First-principles data

* copper hafnium telluride (Cu2HfTe3) (space group C2/m, No. 12), holes in the valence band: HSE06+SOC highest power factor normalised by the relaxation time at room temperature 3.2 ×10¹⁰ W/(m K² s), highest power factor normalised by the relaxation time at 600 K 9.3 ×10¹⁰ W/(m K² s), highest power factor normalised by the relaxation time at 900 K 17 ×10¹⁰ W/(m K² s)
* SnMg2GeP4 (space group I-4, No. 82), holes in the valence band: r2SCAN+SOC maximum PF/τ at room temperature with a Seebeck coefficient of at least 100 μV/K in magnitude 16 ×10¹⁰ W/(m K² s)
* Na3H5Se4O16 (space group P-1), holes: HSE06+SOC (remark: The holes are so heavy that they may hop rather than move in bands, which the calculation assumes) highest power factor normalised by the relaxation time at room temperature 4.9 ×10¹⁰ W/(m K² s), highest power factor normalised by the relaxation time at 600 K 4.9 ×10¹⁰ W/(m K² s)
* Ga2SbS4 (space group P4/nnc, No. 126), holes in the valence band: HSE06+SOC highest power factor normalised by the relaxation time at room temperature 9.4 ×10¹⁰ W/(m K² s), highest power factor normalised by the relaxation time at 600 K 14 ×10¹⁰ W/(m K² s), highest power factor normalised by the relaxation time at 900 K 16 ×10¹⁰ W/(m K² s)
* Ba-Ca-Bi compound Ba2Ca3Bi4 (space group P2_1/c, No. 14), holes in the valence band: r2SCAN+SOC (remark: The undoped crystal's own electrons and holes change the coefficient by 10 μV/K or more up to 10¹⁸ per cm³ at 300 K, up to 10¹⁹ at 600 K and up to 10²⁰ at 900 K, and the second set's often at heavier doping and lower temperature too. Those values hang on the gap, and on giving electrons and holes the same relaxation time. r2SCAN usually makes a gap too narrow. HSE06 gives these bands a gap of 0.31 eV) highest power factor normalised by the relaxation time at room temperature 6.2 ×10¹⁰ W/(m K² s), highest power factor normalised by the relaxation time at 600 K 11 ×10¹⁰ W/(m K² s), highest power factor normalised by the relaxation time at 900 K 12 ×10¹⁰ W/(m K² s)
* Ti3O5(OH)2 (space group C2/m), holes: HSE06+SOC (remark: The holes are so heavy that they may hop rather than move in bands, which the calculation assumes) highest power factor normalised by the relaxation time at 600 K 7.2 ×10¹⁰ W/(m K² s), highest power factor normalised by the relaxation time at 900 K 7.3 ×10¹⁰ W/(m K² s)
* ordered Mg0.25Hg0.75Se (space group I-42m, No. 121), holes in the valence band: HSE06+SOC highest power factor normalised by the relaxation time at room temperature 6.7 ×10¹⁰ W/(m K² s), highest power factor normalised by the relaxation time at 600 K 25 ×10¹⁰ W/(m K² s), highest power factor normalised by the relaxation time at 900 K 48 ×10¹⁰ W/(m K² s)
* monazite LaPO4, holes in the valence band: r2SCAN+SOC highest power factor normalised by the relaxation time at room temperature 7.3 ×10¹⁰ W/(m K² s), highest power factor normalised by the relaxation time at 600 K 11 ×10¹⁰ W/(m K² s), highest power factor normalised by the relaxation time at 900 K 12 ×10¹⁰ W/(m K² s)